Simulation summary

Crystal	Space group	Functional	Result
PtCaSiO$_{5}$	C2/c	DFT (r2SCAN)	volume of the unit cell 373.4 Å³; number of formula units Z 4; volume per atom 11.67 Å³
Cu3NiAl8	Pm-3m	r2SCAN+rVV10	unit cell volume (Z = 1) 185.2 Å³
CV2	P-3m1	DFT-PBEsol	volume of the conventional unit cell (Z = 1) 31.71 Å³
NbVCN	P3m1	DFT-PBEsol	unit-cell volume (Z = 1) 39.44 Å³
Co$_{12}$NiPd$_{3}$ intermetallic	P$\bar{6}$m2	EAM (force field)	unit cell volume (Z = 1) 190.9 Å³
WN	P63mc	PET-OMAD-S (machine-learned potential)	cell volume V 45.97 Å³; number of atoms in the cell 4; volume per atom 11.49 Å³
PtNiGe$_{2}$ (platinum nickel germanide)	P2$_{1}$/m	DFT-PBE	unit cell volume 122.8 Å³; number of atoms in the cell 8; volume per atom 15.35 Å³
Ba$_{16}$RhZr$_{7}$O$_{32}$ (barium rhodium zirconium oxide)	P4/mmm	r2SCAN0	unit cell volume (Z = 1) 923.4 Å³
Cd$_{4}$Se$_{3}$S	Cm	DFT-PBEsol	unit cell volume (16 atoms) 437.8 Å³; volume per atom 27.36 Å³
cubic double perovskite MoMgSr$_{2}$O$_{6}$	-	DFT (r2SCAN)	unit cell volume (40 atoms) 492.4 Å³; volume per atom 12.31 Å³
Fe3Sn	Pm-3n	DFT (r2SCAN)	volume of the unit cell (Z = 2) 113.0 Å³
Cs2AgLuI6	Fm-3m	r2SCAN+rVV10	volume of the unit cell (Z = 4) 1674 Å³